DFT results

formula & symmetry & case & method & remark & result & observed \\
\hline
Ba$_7$Ge$_6$ & Pnma & (010) surface plane, terminated by a half layer of Ba over Ba and Ge & r2SCAN meta-GGA & - & E$_{vac}$ − E$_F$ 2.37 eV & - \\
GeAsSe & Pnna & free carriers (electrons) & HSE06 + SOC & - & thermopower S with 1e+18 carriers/cm³ at 600 K -646 μV/K; thermopower S with 1e+19 carriers/cm³ at 600 K -448 μV/K; thermopower S with 1e+20 carriers/cm³ at 600 K -257 μV/K; thermopower S with 1e+21 carriers/cm³ at 600 K -90 μV/K & - \\
C10H12N6O4S2 & P-1 & - & r²SCAN+rVV10 & - & E_above_hull 220 meV atom⁻¹; cohesive energy 4.71 eV/atom; theoretical density 1.68 g/cc & - \\
Ge$_2$CuS$_3$ & P$\bar{3}$m1 & - & HSE06 hybrid DFT & - & DOS near E$_F$ (about ±0.2 eV) 0.311 states/eV per atom & - \\
Rh$_2$YSb$_2$ & P4/nmm & - & r2SCAN meta-GGA & - & DOS at E$_F$ with SOC 0.51 per eV per atom & - \\
SnCoMg & Pnma & - & r2SCAN meta-GGA & - & modulus of rigidity (G) 44.4 GPa; Young's modulus 110 GPa; ν 0.24; theoretical density 6.00 g/cc; hydrostatic bulk modulus 69.5 GPa; universal anisotropy index (5G_V/G$_R$ + K$_V$/K$_R$ − 6) 0.26 & - \\
ScTa4Fe5 & P4/mmm & - & vdW-DF & - & calculated bandgap 0.00 eV & - \\
La$_2$AsS & P4/mmm & - & r²SCAN+rVV10 & - & interband ε$_2$ at 3 eV 5.0; interband ε$_2$ at 5 eV 6.1 & - \\
Co$_3$Pt$_2$ & R$\bar{3}$m & at the lattice parameters of Pt$_2$Cu$_3$ & EAM (force field) & - & min. optical phonon freq. at Γ (imag. as negative) 47.54 cm^-1 & - \\
NiMgF$_6$ & R$\bar{3}$ & - & r²SCAN+U+rVV10 & - & compression modulus 53 GPa & - \\
Cmcm Ca3VN3(001) on F-43m ZnSe(110) & - & - & r²SCAN+rVV10 & - & work of separation 1.11 J/m²; minimum atom–atom distance between film and substrate 2.04 Å; interface dipole (ID) -1.28 eV & - \\
Li$_8$GeO$_6$ & P6$_3$cm & - & r2SCAN meta-GGA & - & shortest Ge–O distance 1.75 Å; shortest Li–O distance 1.92 Å & - \\
BaAl2 & Fd-3m & - & r2SCAN meta-GGA & metallic, and in good metals electrons carry most of the heat & electronic thermal conductivity from the Wiedemann–Franz law at room temperature 23 W/mK; Pugh ratio (K/G) 1.33; longitudinal sound velocity 4.64 km/s; transverse sound velocity 2.85 km/s; average sound speed v$_{avg}$ 3.14 km/s; Θ$_D$ 317 K; minimum lattice thermal conductivity κ$_{min}$ 0.66 W/mK & - \\
hexagonal AuSn (0001)/trigonal Te (10$\bar{1}$0) & - & - & r²SCAN+rVV10 & - & minimum atom–atom distance between film and substrate 2.63 Å & - \\
wurtzite-stannite ZnCu$_2$SiSe$_4$ & - & - & SCAN+rVV10 & - & calculated direct gap E$_g$,dir 0.830 eV & smallest direct gap = 2.35 eV (wurtz-stannite, 300 K) \\
RhSc$_6$Te$_2$ & P$\bar{6}$2m & - & r2SCAN meta-GGA & - & magnetisation μ$_{0M}$ 0.058 T; spin polarization at the Fermi level -14 % & - \\